When CsKTlSb in Amm2 is calculated with r2SCAN+rVV10 shifted to the HSE06 gap, the refractive index along the a axis at 589 nm is 3.58, the refractive index nb at 589 nm is 2.50 and the refractive index n in the crystallographic c direction at λ = 589 nm is 3.27.